First-principles data

According to r2SCAN+rVV10, C₁₆H₁₄Ag₄I₅N in Pc, No. 7 has a hole density of states mass of 5.3 m_e, an effective density of valence states at 300 K of 3.1e+20 per cm³ and a distance to the next valence band of 0.00 eV.